First-principles data

A pair made of O-site S and O-site S in monoclinic Ga2O3 was studied in DFT-HSE06 (remark: S_O–S_O(+4) may not be converged; the host may rearrange around S_O–S_O(+4)), where its E_bind for S_O^{+2} + S_O^{+2} -> (S_O–S_O)^{+4} (> 0 is attractive) equals -0.62 eV.
Within DFT-HSE06, a pair made of a vacant O site and Si-site Hf in low quartz (SiO2) (remark: Hf_Si–v_O(+2) may not be converged) is found to have an E_bind for p-type limit, EF = Ev (> 0 is attractive) of 1.61 eV.
A pair made of a F interstitial defect and O-site N in monoclinic ZrO2 was studied in DFT-HSE06 (remark: N_O–F_i(0) can rearrange into a lower defect; N_O–F_i can rearrange into a lower defect; F_i can rearrange into a lower defect), where its E_bind for N_O^{+1} + F_i^{-1} -> (N_O–F_i)^{0} (> 0 is attractive) equals 1.32 eV.
Within DFT-HSE06, a pair made of the O self-interstitial and a H interstitial defect in monoclinic HfO2 [P2_1/c] is found to have an E_bind for H_i^{+1} + O_i^{0} -> (H_i–O_i)^{+1} (> 0 is attractive) of 0.24 eV, an E_bind for H_i^{+1} + O_i^{-2} -> (H_i–O_i)^{-1} (> 0 is attractive) of 1.10 eV and an E_bind for H_i^{-1} + O_i^{-2} -> (H_i–O_i)^{-3} (> 0 is attractive) of -0.10 eV.
A pair made of Al-site Ge and Al-site Be in AlN was studied in DFT-r2SCAN, where its E_bind for Be_Al^{0} + Ge_Al^{+1} -> (Be_Al–Ge_Al)^{+1} (> 0 is attractive) equals 0.10 eV, its E_bind for Be_Al^{-1} + Ge_Al^{+1} -> (Be_Al–Ge_Al)^{0} (> 0 is attractive) equals 0.65 eV and its E_bind for Be_Al^{-1} + Ge_Al^{-1} -> (Be_Al–Ge_Al)^{-2} (> 0 is attractive) equals -0.21 eV.